Computed values

Compound, Symmetry, Method, Remark, Formation energy referenced to the Cc phases of ScBiO3 and ScLaO3 [meV/atom]
scandium lanthanum bismuth oxide Sc4LaBi3O12, #1, HSE06, doubtful: it includes the strain energy of another functional's geometry, 4.290